Simulation summary

formula, space group, method, remark, result
orthorhombic Nb2TiVS8, "Cmmm, no. 65", GGA-PBEsol, -, unit-cell volume 451.6 Å³; number of formula units Z 2
Ti2Co3Al, P4/mmm, GGA-PBEsol, -, unit-cell volume (Z = 1) 73.88 Å³
ScRuP, P-62m, MACE-MPA-0 (machine-learned potential), -, unit-cell volume 135.8 Å³; number of atoms in the cell 9; volume per atom 15.09 Å³
rhombohedral CsK2Au3As2, "R-3m, no. 166", r²SCAN, -, unit-cell volume (hexagonal axes) 700.8 Å³; number of formula units Z 3; volume per atom 29.20 Å³
rhombohedral BaTiO3, -, GGA-PBE, -, "unit-cell volume (hexagonal axes, 15 atoms) 202.0 Å³"
Nb2PN, P-6m2, r²SCAN+rVV10, -, unit-cell volume 52.88 Å³; number of atoms in the cell 4
rock-salt LuN, -, r²SCAN+D3, -, unit-cell volume 105.2 Å³; number of atoms in the cell 8
zinc-blende LiI, "F-43m, no. 216", GGA-PBE, -, unit-cell volume (Z = 4) 267.1 Å³
Ca3SiO, Pnma, HSE, -, unit-cell volume (20 atoms) 418.3 Å³
GaB2AsSb2, Imm2, PET-OMAD-S+D3(BJ) (machine-learned potential), -, unit-cell volume (12 atoms) 223.9 Å³
rhombohedral Ti3Te2Se, "R32, no. 155", GGA-PBEsol, -, "unit-cell volume (hexagonal axes, 18 atoms) 344.9 Å³"
GeVO4, Cmcm, HSE, -, unit-cell volume (24 atoms) 271.9 Å³; volume per atom 11.33 Å³
monoclinic HfTa5C6, "C2/m, no. 12", SevenNet-0 (machine-learned potential), -, unit-cell volume (24 atoms) 274.6 Å³; volume per atom 11.44 Å³
HoSF, P4/nmm, r²SCAN, "doubtful: the run may have ended in a false, metastable or unconverged electronic or spin state", unit-cell volume 96.87 Å³; number of atoms in the cell 6
orthorhombic BaP, "Immm, no. 71", B1WC, -, unit-cell volume 270.3 Å³; number of formula units Z 4
hexagonal BaSrNi2O6, "P-6m2, no. 187", r²SCAN+rVV10, -, unit-cell volume 124.1 Å³; number of atoms in the cell 10; volume per atom 12.41 Å³
rhombohedral BaPdH2, "R-3m, no. 166", GGA-PBEsol, -, "unit-cell volume (hexagonal axes, 12 atoms) 228.9 Å³; volume per atom 19.08 Å³"
triclinic Hg3Bi4Sb2, "P-1, no. 2", r²SCAN+rVV10, -, unit-cell volume (Z = 2) 552.1 Å³
trigonal TiTa2, "P-3m1, no. 164", SevenNet-0 (machine-learned potential), -, unit-cell volume 53.85 Å³; number of atoms in the cell 3
orthorhombic Cs2InBi, "Pbcm, no. 57", r²SCAN, -, unit-cell volume (Z = 4) 727.8 Å³
monoclinic WMoS2Se2, "Cm, no. 8", PBE+D3(BJ), -, unit-cell volume 223.2 Å³; number of atoms in the cell 12
AgHg2InSeS3, Cm, MACE-MPA-0+D3(BJ) (machine-learned potential), -, unit-cell volume (Z = 2) 418.0 Å³; volume per atom 26.13 Å³
triclinic NaAu3Ga4S8, "P1, no. 1", r²SCANh, -, unit-cell volume (16 atoms) 365.6 Å³; volume per atom 22.85 Å³
pyrochlore SbAgO3, -, LDA, -, unit-cell volume (80 atoms) 1061 Å³
half-Heusler NbRuSb, F-43m, r²SCAN, -, unit-cell volume (Z = 4) 234.0 Å³; volume per atom 19.50 Å³
monoclinic Pb3Si4Ge, "Pm, no. 6", GGA-PBEsol, -, unit-cell volume 215.6 Å³; number of atoms in the cell 8; volume per atom 26.95 Å³
tetragonal Ca4BiTe2Br, "I4/mmm, no. 139", GGA-PBEsol, -, unit-cell volume 496.0 Å³; number of atoms in the cell 16
K3TaSeTe3, R3m, GGA-PBEsol, -, "unit-cell volume (hexagonal axes, Z = 3) 872.4 Å³"
monoclinic Rb2Cu2Mn2Te3S, "C2, no. 5", PET-OMat-S (machine-learned potential), not the ground state, unit-cell volume 563.5 Å³; number of formula units Z 2
Cu3ZnSi, R-3m, r²SCAN, -, "unit-cell volume (hexagonal axes, 30 atoms) 399.0 Å³; volume per atom 13.30 Å³"
orthorhombic Ga4PAs3, "Pmm2, no. 25", PET-OMat-S (machine-learned potential), -, unit-cell volume 184.3 Å³; number of formula units Z 1
cubic BaPbO3, Pm-3m, AM05, -, unit-cell volume (5 atoms) 81.34 Å³